Simulation summary

monoclinic La₈AgCu₂ [C2/m] by PBEsol => cell volume 628.3 Å³, number of atoms in the cell 22
berndtite (tin(IV) sulfide) [P3̄m1] by optB86b-vdW => cell volume (Z = 1) 68.97 Å³, volume per atom 22.99 Å³
rhombohedral Mg₃Ga₂S₆ [R3] by r²SCAN+rVV10 => cell volume (hexagonal axes, Z = 3) 750.4 Å³, volume per atom 22.74 Å³
orthorhombic ScSbF₆ [Pna2₁] by r²SCAN+rVV10 => cell volume (Z = 4) 480.0 Å³, volume per atom 15.00 Å³
cubic indium(III) phosphide [F4̄3m] by PBEsol => cell volume (8 atoms) 203.2 Å³
rhombohedral Sc₂Mg₂Ni₃ [R3̄m] by r2SCAN => cell volume (hexagonal axes, Z = 3) 346.1 Å³
rhombohedral Er₂Ta₃Mn₂Co₁₂ [R3̄m] by PBE => cell volume (hexagonal axes, Z = 3) 798.6 Å³
Sc5RuPt4 [P4/mmm] by r2SCAN => cell volume 173.9 Å³, number of formula units Z 1